We ran r2SCAN meta-GGA on Ga2CuTa (P4/mmm) and found that its cell volume is 58.20 Å³ and its number of formula units Z is 1.
When ZrNiF6 (R-3) is calculated with r2SCAN+U, the cell volume (hexagonal axes) is 343.9 Å³, the number of atoms in the cell is 24 and the volume per atom is 14.33 Å³.
We ran r2SCAN meta-GGA on ordered VMnCoGe0.5Si0.5 (P-4m2) and found that its cell volume (8 atoms) is 91.52 Å³.
When C7H4BrNS (P2_1) is calculated with HSE06+D3, the cell volume (28 atoms) is 368.4 Å³ and the volume per atom is 13.16 Å³.
When Bi2La3Se (P-3m1) is calculated with r2SCAN+rVV10, the cell volume is 200.9 Å³ and the number of formula units Z is 1.
We ran r2SCAN meta-GGA on GaCuNiZr (F-43m) and found that its cell volume is 228.8 Å³, its number of formula units Z is 4 and its volume per atom is 14.30 Å³.
We ran WC on TlRbO2 (R-3m) and found that its cell volume (hexagonal axes) is 202.6 Å³ and its number of formula units Z is 3.
We ran HSE06 hybrid DFT on Bi2Ge3O9 (P6_3/m) and found that its cell volume is 431.5 Å³ and its number of formula units Z is 2.
When CsBa5Ti17NbSb24 (Fmm2) is calculated with r2SCAN+rVV10, the cell volume is 4756 Å³ and the number of atoms in the cell is 192.
When Co5Ir3 (Fmm2) is calculated with SevenNet-0 (machine-learned potential), the cell volume is 391.5 Å³, the number of formula units Z is 4 and the volume per atom is 12.23 Å³.
We ran r2SCAN meta-GGA on Cu2ScSi2 (Fmmm) and found that its cell volume (20 atoms) is 290.0 Å³.
When HgCdSSe (P3m1) is calculated with PET-OMAD-S (machine-learned potential), the cell volume is 213.7 Å³ and the number of formula units Z is 2.
We ran BEEF-vdW on γ-In4Au9 and found that its cell volume (52 atoms) is 1053 Å³.
When Ba8Pt3Pd2 (C2/m) is calculated with PET-OMAD-S (machine-learned potential), the cell volume (26 atoms) is 1011 Å³.
We ran r2SCAN meta-GGA on GaVSiO5 (Pnma) and found that its cell volume (Z = 4) is 366.7 Å³ and its volume per atom is 11.46 Å³.
We ran HSEsol on AgGe2P3 (Cm) and found that its cell volume (Z = 2) is 244.1 Å³.
When Cr2ThGe2C (P4/mmm) is calculated with r2SCAN+rVV10, the cell volume is 91.50 Å³, the number of formula units Z is 1 and the volume per atom is 15.25 Å³.
When Bi3Sc4As (Cmmm) is calculated with r2SCAN+rVV10, the cell volume is 401.1 Å³ and the number of atoms in the cell is 16.
When Sc2AuGa3 (P3m1) is calculated with HSE06 hybrid DFT, the cell volume is 110.3 Å³ and the number of formula units Z is 1.
We ran PET-MAD-S 1.6 (machine-learned potential) on Zn2Hg3CdO6 (P3m1) and found that its cell volume is 181.2 Å³ and its number of atoms in the cell is 12.
When ordered Mg0.75Hg0.25S0.75Te0.25 (Pmm2) is calculated with r2SCAN meta-GGA, the cell volume is 205.7 Å³ and the number of atoms in the cell is 8.
We ran r2SCAN meta-GGA on MgTe3 (P-42_1m) and found that its cell volume (Z = 2) is 288.6 Å³.
When Ga2Sr3O6 (I4/mmm) is calculated with DFT (PBEsol), the cell volume is 297.6 Å³, the number of atoms in the cell is 22 and the volume per atom is 13.53 Å³.
We ran optB88-vdW on ordered W0.5Mo0.5S0.5Te1.5 (P3m1) and found that its cell volume is 149.1 Å³ and its number of atoms in the cell is 6.
We ran DFT (PBEsol) on TaCdO3 (Pm-3m) and found that its cell volume is 63.40 Å³, its number of atoms in the cell is 5 and its volume per atom is 12.68 Å³.
When HgLi4As2 (R-3m) is calculated with r2SCAN meta-GGA, the cell volume (hexagonal axes) is 437.9 Å³, the number of formula units Z is 3 and the volume per atom is 20.85 Å³.
When Co2SrAs2 (I4/mmm) is calculated with HSE06 hybrid DFT (remark: doubtful: it relaxed to a cell whose proportions differ from the given one's by over 8%), the cell volume (Z = 2) is 175.2 Å³.
When MgLiKS2 (I-4m2) is calculated with TM, the cell volume (Z = 2) is 214.5 Å³ and the volume per atom is 21.45 Å³.
When CuRb2Br2Cl4 (I4/mmm) is calculated with r2SCAN+rVV10, the cell volume (18 atoms) is 497.2 Å³ and the volume per atom is 27.62 Å³.
When Pb4Te3S (Pm-3m) is calculated with DFT (PBE), the cell volume (8 atoms) is 272.0 Å³.
When α-NbO2 (I41/a) is calculated with r2SCANh, the cell volume (Z = 32) is 1120 Å³.
We ran HSE06+D3 on ScTeI (Pmmn) and found that its cell volume (Z = 2) is 208.3 Å³.